Compound  Symmetry  Theory  Remark  Result
TeSe3O  P1  r2SCAN+rVV10  -  mean atomic volume 27.2 Å^3/atom
Al2 Ir1 O6  P321  DFT (r2SCAN)  -  ΔE_f -2.09 eV/atom
Cl6 Nb1 Tl1  C2/c  r2SCAN+rVV10  -  bulk modulus B_0 20 GPa
Ag2Sc2TiS6  P-31m  r2SCAN with spin–orbit coupling  The undoped crystal's own electrons and holes change the coefficient by 10 μV/K or more up to 10¹⁸ per cm³ at 600 K and up to 10¹⁹ at 900 K, and the second set's often at heavier doping and lower temperature too. Those values hang on the gap, and on giving electrons and holes the same relaxation time. r2SCAN usually makes a gap too narrow. HSE06 gives these bands a gap of 1.23 eV  S (undoped, 600 K) 253 μV/K; S (undoped, 900 K) 237 μV/K
In5SnSb2AsTe  P1  SOGGA11-X  doubtful: it includes the strain energy of another functional's geometry  mixing energy relative to In5SnSb3Te and In5SnAs3Te in the P1 structure 4.067 meV per atom
PtBe5  F-43m  DFT (r2SCAN)  -  ε_s 31.3
Cl8 Li2 Th1  C2/m  hybrid DFT (HSE06)  -  computed minimum vertical gap between the valence and conduction bands 4.13 eV; computed band-gap energy (incl. SOC) 3.99 eV; computed minimum direct band gap with spin-orbit coupling 4.12 eV
LaNiPoO6  C2  hybrid DFT (HSE06)  -  computed minimum vertical gap between the valence and conduction bands 2.66 eV; computed band-gap energy (incl. SOC) 2.55 eV